First-principles data

orthorhombic MoRh$_{5}$IrB$_{3}$ (Cmc2$_{1}$) by r2SCAN → unit-cell volume 474.4 Å³, number of atoms in the cell 40